formula	space group	method	c-axis electron effective mass [m0]	electron mass parallel to the a-axis [m0]	effective mass of electrons along the crystallographic b axis [m0]
orthorhombic Na₂PbO₂	Pbcn	r²SCAN	0.99	1.2	1.5